Simulation summary

spinel mercury chromium sulfide (at 600 K) was studied in DFT-r2SCAN, where its κ_lat equals 2.9 W/m·K, its κ_lat without phonon-isotope scattering equals 2.9 W/m·K, its phonon thermal conductivity κ_ph in grains of size 100 nm equals 2.2 W/m·K, its lattice thermal diffusivity equals 1.4 mm²/s, its constant-volume volumetric heat capacity ρc_v equals 2.06 MJ/(m³ K) and its mode-heat-capacity-weighted average anharmonic linewidth as a percentage of frequency equals 2.4.

NiNb2O6 (nickel niobate) [P321] (at 600 K) was studied in r2SCAN+U, where its a-axis lattice thermal conductivity equals 2.5 W/m·K, its LTC along the b-axis equals 2.5 W/m·K and its c-axis lattice thermal conductivity equals 2.9 W/m·K.

ZnInGaTeSe3 [P1] (at 600 K) was studied in r2SCAN+rVV10, where its a-axis lattice thermal conductivity equals 2.3 W/m·K, its LTC along the b-axis equals 2.4 W/m·K and its c-axis lattice thermal conductivity equals 3.0 W/m·K.

Within DFT-r2SCAN, C14 TaCo2 [P63/mmc] (at 600 K) (remark: metallic, and in good metals electrons carry most of the heat; the lattice part leaves out scattering by electrons, so may be too high) is found to have a κ_lat of 3.9 W/m·K, a κ_lat without phonon-isotope scattering of 3.9 W/m·K, a phonon thermal conductivity κ_ph in grains of size 100 nm of 3.1 W/m·K, a lattice thermal diffusivity of 1.2 mm²/s, a constant-volume volumetric heat capacity ρc_v of 3.18 MJ/(m³ K) and a mode-heat-capacity-weighted average anharmonic linewidth as a percentage of frequency of 1.9.

Ba2SiSe4 [P2_1/m] (at 600 K) was studied in r2SCAN+rVV10, where its a-axis lattice thermal conductivity equals 0.45 W/m·K, its LTC along the b-axis equals 0.49 W/m·K and its c-axis lattice thermal conductivity equals 0.52 W/m·K.

Zn3InAlO6 [R3m] (at 600 K) was studied in DFT-r2SCAN, where its a-axis lattice thermal conductivity equals 13 W/m·K, its LTC along the b-axis equals 13 W/m·K and its c-axis lattice thermal conductivity equals 6.4 W/m·K.

Within r2SCAN+rVV10, CrSBr [Pmmn] (at 300 K) is found to have a κ_lat of 10 W/m·K, a κ_lat without phonon-isotope scattering of 11 W/m·K, a phonon thermal conductivity κ_ph in grains of size 100 nm of 7.0 W/m·K, a lattice thermal diffusivity of 6.1 mm²/s, a constant-volume volumetric heat capacity ρc_v of 1.69 MJ/(m³ K) and a mode-heat-capacity-weighted average anharmonic linewidth as a percentage of frequency of 0.73.

Within DFT-r2SCAN, AgCuGeSe3 [Cc] (at 300 K) is found to have a κ_lat of 1.1 W/m·K, a κ_lat without phonon-isotope scattering of 1.1 W/m·K, a phonon thermal conductivity κ_ph in grains of size 100 nm of 0.71 W/m·K, a lattice thermal diffusivity of 0.63 mm²/s, a constant-volume volumetric heat capacity ρc_v of 1.68 MJ/(m³ K) and a mode-heat-capacity-weighted average anharmonic linewidth as a percentage of frequency of 5.5.